HSE run on TiOBr (titanium oxybromide) in Pmmn, no. 59, at the r2SCAN+U+rVV10 geometry finished: theoretical band gap = 2.2 eV; vs experiment: band gap 1.65 eV (bulk)